Simulation summary

[r²SCAN with HSE06 band edges] Al4TiO8 (C2/m), Al vacancy, site 4i at 0.46 0 0.29: (−2/−3) level relative to the valence band maximum = 2.06 eV, (−2/−3) level's depth below the conduction band minimum = 2.11 eV
[r²SCAN + SOC] BaMg2O3 (Immm), conduction-band electrons: Seebeck coefficient at 600 K and a carrier concentration of 1e+18 cm⁻³ = -522 μV/K, Seebeck coefficient at 600 K and a carrier concentration of 1e+19 cm⁻³ = -326 μV/K, Seebeck coefficient at 600 K and a carrier concentration of 1e+20 cm⁻³ = -150 μV/K, Seebeck coefficient at 600 K and a carrier concentration of 1e+21 cm⁻³ = -54 μV/K
[r²SCAN] Li4GeO4 (Cmcm): r2SCAN Boltzmann-transport lattice thermal conductivity κ_l along the best-conducting direction at 300 K = 12.34 W m-1 K-1
[rVV10] HfV3S3Se5 (P3m1): lowest zone-center optical phonon frequency (negative if imaginary) = 17.88 cm^-1
[r²SCAN+rVV10] Y2GeBr2 (R-3m): electron DOS effective mass = 2.6 m0, N_C (300 K) = 1.1e+20 cm⁻³, ΔE to next CB = 2.21 eV, hole effective mass = 1.1 m0, m_dh* = 2.4 m0, effective density of states in the valence band at 300 K = 9.5e+19 cm⁻³
[PBEsol] BeCd2SeTe2 (P3m1): calculated direct gap E_g,dir = 0.523 eV
[r²SCAN] Sr2PdAg (P2_1/m): elastic constant C46 = -0.2 GPa
[r²SCAN] CuAu5 (Amm2): average Bader volume of Cu = 11.8 Å³, average Bader volume of Au = 17.7 Å³
[r²SCAN] NaPuAs2O7 (P1): size of the spin moment per plutonium atom with spin-orbit interaction included = 2.36 μB
[r²SCAN] ZrIr2Zn (Fm-3m) (remark: doubtful): electron-phonon resistivity at 300 K = 11.6 μΩ·cm
[r²SCAN] TiMnAl2 (P4/mmm): Mn quadrupolar coupling constant C_Q (absolute value) = 23.6 MHz, highest ν_NQR(Mn) = 7.07 MHz, Al-site V_zz = 1.54 ×10²¹ V/m², electric field gradient asymmetry η at the aluminum nucleus = 0.84, Al quadrupolar coupling constant C_Q (absolute value) = 5.46 MHz, highest ν_NQR(Al) = 1.48 MHz
[r²SCAN+rVV10] K2NiTe2 (Immm): average Bader volume of K = 22.6 Å³, average Bader volume of Ni = 18.9 Å³, average Bader volume of Te = 44.3 Å³
[HSE06+D3(BJ)] C2As2F12N2Te4 (P2_1/c), at a pressure of 2 GPa: calculated bandgap energy = 2.07 eV
[r²SCAN with HSE06 band edges] Lu2WO6 (P212121), N on O's site, site 4a at 0.18 0.64 0.82, in the growth that favours it most (remark: further charges may be stable): defect formation energy with E_F halfway between the VBM and CBM = 2.20 eV
[HSE06] GaCrSnO6 (101) (P4_2nm), O termination above GaO, from the bulk band edges: surface ionization potential = 7.46 eV
[r²SCAN] CuGaO2 (I-42d): real relative permittivity (n² − k²) at 633 nm = 2.9, imaginary part of the dielectric function at 633 nm = 1.6
[r²SCAN] Sc6CoTe2 (P-62m): Co-site V_zz = 2.62 ×10²¹ V/m², electric field gradient asymmetry η at the cobalt nucleus = 0.00, Co quadrupolar coupling constant C_Q (absolute value) = 26.6 MHz, highest ν_NQR(Co) = 5.69 MHz, Te-site V_zz = -9.43 ×10²¹ V/m², electric field gradient asymmetry η at the tellurium nucleus = 0.00
[r²SCAN] Ag2In2GeS6 (Cc): formation enthalpy = -0.53 eV per atom
[HSE06] Li4Sc3GaS8 (R-3m): calculated energy gap including spin-orbit interaction = 1.64 eV
[r²SCAN+rVV10] CsAgSiTe3 (Cmme): net magnetic moment μ = 0.00 μ_B/atom
[r²SCAN] PdAgZn3 (P2_1/m): λ at the reflectance dip = 410 nm, reflectivity at the dip = 42 %
[r²SCAN+U] K2CaVF6 (Fm-3m): net magnetic moment μ = 0.00 μ_B/atom
[r²SCAN+rVV10] C32H28N4NiO8 (P-1): average electron effective mass = 3.10 m0
[r²SCAN with HSE06 band edges] Ba2Cu2Cd2S5 (C2/m), V_Ba, at the allowed chemical potentials that minimize its formation energy (remark: further charges may be stable): defect formation energy with E_F halfway between the VBM and CBM = 0.64 eV